Calculated properties

When pyrite-type CdO<sub>2</sub> is calculated with r²SCAN, the lowest zone-center optical phonon frequency (negative if imaginary) is 80.46 1/cm, the average κ<sub>L</sub> at 300 K is 10.02 W/(m K) and the Tr(κ<sub>L</sub>)/3 at 300 K with zero isotopic mass variance is 10.21 W/(m K).

We ran PBEsol on LiNaTe (space group P4/nmm) and found that its lowest zone-center optical phonon frequency (negative if imaginary) is 69.44 1/cm, its average electronic part of the relative permittivity is 5.308, its mean long-wavelength refractive index is 2.304 and its n<sub>e</sub> − n<sub>o</sub> is -0.055.